First-principles data

At the r2SCAN with HSE06 band edges level, Al on Zn's site in MgZnS2 in Pmc21 shows a transition level above valence band (+1/0) of 3.82 eV and a transition level below conduction band (+1/0) of 0.06 eV.
According to r2SCAN meta-GGA, tetragonal YCoP in I4$_1$md, No. 109 has a site moments (Co) of 0.71 μB.
At the r2SCAN meta-GGA level, Nd4FeOS6 in P63mc shows a density of 5.50 g/cm³.
At the r2SCAN meta-GGA level, tetragonal Y$_2$Rh$_5$As$_2$ in P4/mmm, No. 123 shows an absorption of a small sphere in water (400 to 700 nm) of 17 μm²/μm³ and an absorption of a small sphere in water (700 to 1350 nm) of 3.8 μm²/μm³.
At the r2SCAN meta-GGA level, trigonal Pb$_2$SnS$_2$Te in P-3m1, No. 164 (uniaxially strained by -1.2% along [0001]) shows a volume of 28.3 Å³ per atom.
At the r2SCAN meta-GGA level, trigonal LiMgAlH$_6$ in P321, No. 150 shows a rms displacement along one axis at 298 K (Li) of 0.128 Å, a rms displacement along one axis at 298 K (Mg) of 0.099 Å, a rms displacement along one axis at 298 K (Al) of 0.090 Å and a rms displacement along one axis at 298 K (H) of 0.152 Å.
At the HSE06 hybrid DFT level, the (101) surface of Ga2SbP in I-42d (ending in half a plane of Sb over Ga, from the bulk band edges) shows a surface ionization energy of 4.84 eV.
According to r2SCAN meta-GGA, cubic TiIr$_7$ in Fm-3m, No. 225 has a volume of 14.2 Å³ per atom.
According to r2SCAN meta-GGA, RbTaTeO6 in Imma has a density of 6.00 g/cm³, an energy above competing phases of -87 meV/atom and a cohesive energy of 5.25 eV/atom.
According to r2SCAN with HSE06 band edges, Dy on Ag's site in Ag2InGaO4 in P-3m1 (in equilibrium with the phases into which the crystal would decompose) (remark: further charges may be stable) has a formation energy with Fermi level in mid gap of 4.13 eV.
According to r2SCAN+rVV10 shifted to the HSE06 gap, ScNpCl6 in C2/m has an onset of direct absorption at 1 per μm of 3.08 eV, a computed onset above band gap of 0.15 eV, an onset of direct absorption at 10 per μm of 3.25 eV, a direct absorption at 589 nm of 0.00 per μm and an efficiency of an ideal solar cell 0.5 μm thick by direct absorption of 3.7 %.
According to r2SCAN meta-GGA, tetragonal Sr$_2$MgPt$_3$As$_4$ in P-4m2, No. 115 has a states at Fermi level with spin-orbit coupling of 0.26 per eV per atom.
At the r2SCAN+U level, Sr3TiV2O9 in C2 shows a gap slope with pressure of -25.4 meV/GPa, a computed gap slope with log volume of 4.45 eV, a computed least direct gap slope with log volume of 3.97 eV, a log moment slope with log volume of 0.85 and a hydrostatic bulk modulus of 175 GPa.
According to r2SCAN + spin-orbit coupling, electrons in the conduction band of monoclinic HgPdP$_2$O$_7$ in C2/c, No. 15 has a Seebeck coefficient at 600 K (doping 1e+18 per cm³) of -713 μV/K, a Seebeck coefficient at 600 K (doping 1e+19 per cm³) of -515 μV/K, a Seebeck coefficient at 600 K (doping 1e+20 per cm³) of -318 μV/K and a Seebeck coefficient at 600 K (doping 1e+21 per cm³) of -130 μV/K.
According to r2SCAN meta-GGA, trigonal Ca$_2$MgO$_3$ in P-3m1, No. 164 has an electron Frohlich coupling of 2.54, an electron polaron binding of 196 meV, an electron polaron mass of 1.2 m_e, a hole Frohlich coupling of 3.49, a hole polaron binding of 272 meV and a hole polaron mass of 3.2 m_e.
At the r2SCAN+rVV10 level, triclinic Bi$_4$(P$_2$Se$_6$)$_3$ in P-1, No. 2 shows a shear modulus of 14.7 GPa, a Young's modulus of 36.6 GPa, a Poisson ratio of 0.25, a density of 5.45 g/cm³, a hydrostatic bulk modulus of 24.3 GPa and a universal anisotropy index of 0.27.